First-principles data

- triclinic Br$_{10}$La$_{6}$Tc (#2): r2SCAN+rVV10 ΔE$_{f}$ -1.85 eV/atom
- rhombohedral Ag$_{2}$O$_{6}$SiTe (#146): SevenNet-0 (machine-learned potential) ΔE$_{f}$ -1.21 eV/atom
- orthorhombic Ag$_{3}$BiO$_{4}$ (#39): DFT-PBEsol (remark: doubtful) ΔE$_{f}$ -0.38 eV/atom
- monoclinic Cl$_{4}$InMgTl (#8): DFT (r2SCAN) ΔE$_{f}$ -1.54 eV/atom
- monoclinic Cu$_{2}$HgSeTe$_{3}$Ti (#8): DFT (r2SCAN) ΔE$_{f}$ -0.38 eV/atom
- monoclinic F$_{4}$Si (#15): DFT (r2SCAN) (remark: doubtful: it includes the strain energy of another functional's geometry) ΔE$_{f}$ -3.29 eV/atom
- monoclinic NbP$_{8}$Zr$_{3}$ (#6): DFT (r2SCAN) ΔE$_{f}$ -0.95 eV/atom
- monoclinic CoS$_{4}$Ti$_{2}$ (#12): DFT (r2SCAN) ΔE$_{f}$ -1.34 eV/atom
- rhombohedral BaBrNSr (#166): r2SCAN+D3(BJ) (remark: doubtful: it includes the strain energy of another functional's geometry) ΔE$_{f}$ -1.60 eV/atom
- rhombohedral HfInTe$_{2}$ (#166): DFT (LDA) (remark: doubtful: it includes the strain energy of another functional's geometry) ΔE$_{f}$ -0.44 eV/atom
- TlBa3Br7 (Cmcm): r2SCAN+rVV10 ΔE$_{f}$ -2.18 eV/atom
- orthorhombic In$_{2}$Ir$_{2}$MgRhY$_{3}$ (#38): DFT (r2SCAN) ΔE$_{f}$ -0.78 eV/atom
- monoclinic Fe$_{2}$InNi$_{8}$ (#12): DFT (r2SCAN) ΔE$_{f}$ -0.05 eV/atom
- monoclinic Ag$_{8}$Cu (#12): DFT (r2SCAN) ΔE$_{f}$ 0.04 eV/atom
- In4SnC2Te (P-6m2): DFT-PBEsol ΔE$_{f}$ 0.62 eV/atom
- tetragonal LaRuSn (#129): r2SCAN+rVV10 ΔE$_{f}$ -0.60 eV/atom
- hexagonal Al$_{3}$Nb$_{3}$NiSi$_{2}$ (#189): DFT (r2SCAN) ΔE$_{f}$ -0.58 eV/atom
- Ga2Ge7 (P63/mmc): DFT (r2SCAN) ΔE$_{f}$ 0.18 eV/atom
- tetragonal AgAs$_{2}$In$_{3}$Se$_{2}$ (#115): DFT-PBEsol ΔE$_{f}$ -0.28 eV/atom
- orthorhombic Ag$_{3}$Au$_{2}$Ga (#25): DFT (r2SCAN) ΔE$_{f}$ -0.01 eV/atom
- Zr2Rh4Pt2B (I4/mmm): DFT (r2SCAN) ΔE$_{f}$ -0.96 eV/atom
- triclinic C$_{6}$H$_{12}$Cl$_{4}$N$_{2}$O$_{2}$Sn (#2): r2SCAN+rVV10 ΔE$_{f}$ -0.53 eV/atom
- monoclinic O$_{5}$Sn$_{2}$W (#14): r2SCAN+rVV10 ΔE$_{f}$ -1.89 eV/atom
- monoclinic Ca$_{2}$Pd$_{2}$Sn$_{3}$ (#12): DFT (r2SCAN) ΔE$_{f}$ -0.68 eV/atom
- orthorhombic AlAs$_{4}$In$_{4}$P (#44): DFT-PBEsol ΔE$_{f}$ -0.24 eV/atom
- hexagonal Pt$_{2}$RhY$_{3}$Zn$_{3}$ (#189): DFT (r2SCAN) ΔE$_{f}$ -0.94 eV/atom
- monoclinic Cl$_{8}$Ga$_{2}$Tl (#12): r2SCAN+rVV10 ΔE$_{f}$ -1.25 eV/atom
- CdSbCl (Ima2): r2SCAN+rVV10 ΔE$_{f}$ -0.67 eV/atom
- WTe2 (Pmn21): DFT-PBE ΔE$_{f}$ -0.10 eV/atom [measured: formation enthalpy = -0.131 eV/atom (single crystal, 298.15 K, fluorine combustion calorimetry)]
- C9H9NO3S (P-1): r2SCAN+rVV10 ΔE$_{f}$ -0.24 eV/atom
- strontium hexaferrite (Fe$_{12}$O$_{19}$Sr): r2SCAN+U ΔE$_{f}$ -1.80 eV/atom
- rhombohedral CsF$_{2}$H (#166): hybrid DFT (HSE06) (remark: doubtful: it includes the strain energy of another functional's geometry) ΔE$_{f}$ -2.35 eV/atom [measured: CsF2H (I4/mcm): formation enthalpy = -923.8 kJ/mol (single crystal, 298 K)]